DFT results

At the r2SCAN level, RhSb on AlGaAs2(110) shows an interface energy of 0.68 J/m².